Computed values

CrNi<sub>2</sub>Pt<sub>3</sub> [Cmmm] by r²SCAN → energy above the hull (EAH) 24 meV atom⁻¹, energy of cohesion 5.21 eV atom⁻¹, N(E<sub>F</sub>) 0.96 per eV per atom, band value of the electronic specific heat coefficient 13.62 mJ/(mol K²), theoretical density 15.49 g/cm^3, heat of formation with spin-orbit effects included -0.225 eV atom⁻¹